K4AtBr3 (Cmmm) by r2SCAN + spin-orbit coupling → spin splitting of the valence band 0.00 meV, VB spin-splitting coefficient α 0.00 eV Å, spin splitting of the conduction band 0.00 meV, conduction-band spin-splitting constant α 0.00 eV Å
Ra3CaTa2O9 (P-3m1) by r2SCAN + spin-orbit coupling → spin splitting of the valence band 0.00 meV, VB spin-splitting coefficient α 0.00 eV Å, ΔSO (conduction band) 0.25 eV, spin splitting of the conduction band 0.00 meV, conduction-band spin-splitting constant α 0.00 eV Å